First-principles data

GGA-PBEsol gives the Fe-Ni compound Fe4Ni (Fmmm, no. 69) a unit cell volume of 216.6 Å³, a number of formula units Z of 4 and a volume per atom of 10.83 Å³.

r²SCAN predicts that the Mo-Ru-Al compound Mo4Ru5Al (P4/mmm, no. 123) has a unit cell volume (10 atoms) of 143.6 Å³.

r²SCANh gives NbSr2O3N (P2_1, no. 4) a unit cell volume (Z = 2) of 206.5 Å³.

GGA-PBEsol predicts that Zr5Ru19P12 (zirconium ruthenium phosphide) (P-62m, no. 189) has a unit cell volume (36 atoms) of 504.7 Å³.

optB88-vdW predicts that In5P3As2 (Imm2, no. 44) has a unit cell volume of 551.9 Å³ and a number of formula units Z of 2.

GGA-PBE predicts that InScGa2Al2N6 (Cm) has a unit cell volume (Z = 2) of 298.8 Å³.

HSE12s predicts that Ta5Ni (C2/m) has a unit cell volume of 202.5 Å³, a number of formula units Z of 2 and a volume per atom of 16.88 Å³.

r²SCAN predicts that FeGe2Te3 (Cm, no. 8) has a unit cell volume (Z = 2) of 313.4 Å³.

SevenNet-0 (machine-learned potential) gives the Ir-Ni compound Ir7Ni (Fm-3m, no. 225) a unit cell volume (32 atoms) of 456.9 Å³.

MACE-MPA-0+D3(BJ) (machine-learned potential) predicts that ZrGeO4 (Pmn2_1, no. 31) has a unit cell volume of 135.9 Å³ and a number of formula units Z of 2.

GGA-PBEsol predicts that the Ba-Au-Ag-Sn compound Ba2AuAg3Sn4 (P-4m2, no. 115) has a unit cell volume of 257.4 Å³ and a number of formula units Z of 1.

revPBE+D3 predicts that K3SbS4 (Cmc21) has a unit cell volume (Z = 4) of 891.2 Å³ and a volume per atom of 27.85 Å³.

MACE-MPA-0 (machine-learned potential) gives α-quartz GeO2 (P3_221, no. 154) a unit cell volume (9 atoms) of 129.3 Å³.

r²SCAN+rVV10 gives Ca2CuZn (Pmma) a unit cell volume (8 atoms) of 195.6 Å³.

BEEF-vdW predicts that the Ti-Mo compound Ti3Mo (Cmcm, no. 63) has a unit cell volume of 264.7 Å³ and a number of atoms in the cell of 16.

r²SCAN predicts that NaSmSe2 (sodium samarium selenide) (R-3m, no. 166) has a unit cell volume (hexagonal axes, 12 atoms) of 322.8 Å³.